Simulation summary

## SrY2S4 (Cmcm)
r2SCAN + SOC results
Seebeck coefficient S_a of the undoped material at 900 K: -796 μV K⁻¹
Seebeck coefficient along b at zero doping and T = 900 K: -637 μV K⁻¹

## AuInSnSe3 (#63)
r2SCAN + SOC results
remark: The undoped crystal's own electrons and holes change the coefficient by 10 μV/K or more up to 10¹⁹ per cm³ at 600 K and up to 10¹⁹ at 900 K, and the second set's often at heavier doping and lower temperature too. Those values hang on the gap, and on giving electrons and holes the same relaxation time. r2SCAN usually makes a gap too narrow. HSE06 gives these bands a gap of 0.63 eV
S_undoped(300 K): 33 μV K⁻¹
S_undoped(600 K): -3 μV K⁻¹
S_undoped(900 K): -4 μV K⁻¹

## CaIrIn4 (Pmma)
r2SCAN + SOC results
remark: The undoped crystal's own electrons and holes change the coefficient by 10 μV/K or more up to 10²¹ per cm³ at 300 K, up to 10²¹ at 600 K and up to 10²¹ at 900 K, and the second set's often at heavier doping and lower temperature too. Those values, of which some even have their sign reversed, hang on the overlap, and on giving electrons and holes the same relaxation time. HSE06 gives these bands no gap
Seebeck coefficient S_a of the undoped material at 300 K: -1 μV K⁻¹
Seebeck coefficient S_a of the undoped material at 600 K: 2 μV K⁻¹
Seebeck coefficient S_a of the undoped material at 900 K: 6 μV K⁻¹
Seebeck coefficient along b at zero doping and T = 300 K: 1 μV K⁻¹
Seebeck coefficient along b at zero doping and T = 600 K: 2 μV K⁻¹
Seebeck coefficient along b at zero doping and T = 900 K: 4 μV K⁻¹

## TiGeTe4 (#36)
r2SCAN + SOC results
remark: The undoped crystal's own electrons and holes change the coefficient by 10 μV/K or more up to 10¹⁸ per cm³ at 300 K, up to 10¹⁹ at 600 K and up to 10²⁰ at 900 K, and the second set's often at heavier doping and lower temperature too. Those values hang on the gap, and on giving electrons and holes the same relaxation time. r2SCAN usually makes a gap too narrow
intrinsic Seebeck coefficient along the c axis at 300 K: 248 μV K⁻¹
intrinsic Seebeck coefficient along the c axis at 600 K: 139 μV K⁻¹
intrinsic Seebeck coefficient along the c axis at 900 K: 92 μV K⁻¹

## iridium(III) fluoride (#167)
r2SCAN + SOC results
remark: The undoped crystal's own electrons and holes change the coefficient by 10 μV/K or more up to 10¹⁸ per cm³ at 900 K, and the second set's often at heavier doping and lower temperature too. Those values hang on the gap, and on giving electrons and holes the same relaxation time. r2SCAN usually makes a gap too narrow. HSE06 gives these bands a gap of 3.11 eV
S_undoped(900 K): -560 μV K⁻¹

## HfTiSe4 (P2/m)
r2SCAN + SOC results
remark: The undoped crystal's own electrons and holes change the coefficient by 10 μV/K or more up to 10¹⁹ per cm³ at 300 K, up to 10²⁰ at 600 K and up to 10²⁰ at 900 K, and the second set's often at heavier doping and lower temperature too. Those values hang on the overlap, and on giving electrons and holes the same relaxation time. r2SCAN can close a real gap. HSE06 gives these bands a gap of 0.27 eV
undoped Seebeck coefficient along the third-best conducting direction at 300 K: 4 μV K⁻¹
undoped Seebeck coefficient along the third-best conducting direction at 600 K: 109 μV K⁻¹
undoped Seebeck coefficient along the third-best conducting direction at 900 K: 140 μV K⁻¹

## SrGa2Te4 (#66)
r2SCAN + SOC results
remark: The undoped crystal's own electrons and holes change the coefficient by 10 μV/K or more up to 10¹⁸ per cm³ at 600 K and up to 10¹⁹ at 900 K, and the second set's often at heavier doping and lower temperature too. Those values, of which some even have their sign reversed, hang on the gap, and on giving electrons and holes the same relaxation time. r2SCAN usually makes a gap too narrow. HSE06 gives these bands a gap of 0.85 eV
Seebeck coefficient S_a of the undoped material at 600 K: -115 μV K⁻¹
Seebeck coefficient S_a of the undoped material at 900 K: -103 μV K⁻¹
Seebeck coefficient along b at zero doping and T = 300 K: -503 μV K⁻¹
Seebeck coefficient along b at zero doping and T = 600 K: -269 μV K⁻¹
Seebeck coefficient along b at zero doping and T = 900 K: -190 μV K⁻¹

## BeZnGe2As4 (#82)
HSE06 + SOC results
S_undoped(600 K): -191 μV K⁻¹
S_undoped(900 K): -91 μV K⁻¹

## NbIrS4 (#31)
r2SCAN + SOC results
remark: The undoped crystal's own electrons and holes change the coefficient by 10 μV/K or more up to 10¹⁸ per cm³ at 300 K, up to 10²⁰ at 600 K and up to 10²⁰ at 900 K, and the second set's often at heavier doping and lower temperature too. Those values, of which some even have their sign reversed, hang on the gap, and on giving electrons and holes the same relaxation time. r2SCAN usually makes a gap too narrow. HSE06 gives these bands a gap of 0.85 eV
S_undoped(300 K): -178 μV K⁻¹
S_undoped(600 K): -149 μV K⁻¹
S_undoped(900 K): -153 μV K⁻¹

## AsSe2 (C2)
HSE06 + SOC results
intrinsic thermopower along the most conductive direction at 900 K: 283 μV K⁻¹
intrinsic S at T = 900 K along the principal axis with the second-largest σ: 617 μV K⁻¹
undoped Seebeck coefficient along the third-best conducting direction at 900 K: -964 μV K⁻¹

## PtS (P42/m)
r2SCAN + SOC results
remark: The undoped crystal's own electrons and holes change the coefficient by 10 μV/K or more up to 10¹⁹ per cm³ at 600 K and up to 10²⁰ at 900 K, and the second set's often at heavier doping and lower temperature too. Those values, of which some even have their sign reversed, hang on the gap, and on giving electrons and holes the same relaxation time. r2SCAN usually makes a gap too narrow. HSE06 gives these bands a gap of 1.19 eV
Seebeck coefficient S_a of the undoped material at 300 K: -79 μV K⁻¹
Seebeck coefficient S_a of the undoped material at 600 K: -68 μV K⁻¹
Seebeck coefficient S_a of the undoped material at 900 K: -65 μV K⁻¹
intrinsic Seebeck coefficient along the c axis at 300 K: -394 μV K⁻¹
intrinsic Seebeck coefficient along the c axis at 600 K: -190 μV K⁻¹
intrinsic Seebeck coefficient along the c axis at 900 K: -119 μV K⁻¹

## LiSr2NH2 (#62)
r2SCAN + SOC results
remark: The holes are so heavy that they may hop rather than move in bands, which the calculation assumes
S_undoped(900 K): -758 μV K⁻¹